We ran r2SCAN on orthorhombic Sn₂CuCoSc₂ (Pmc2₁, orthorhombic) and found that its net moment per formula unit is 0.00 μB. We ran r2SCAN on monoclinic Ti₅ZrN₆ (C2/m, monoclinic) and found that its net magnetic moment per f.u. is 0.00 Bohr magnetons.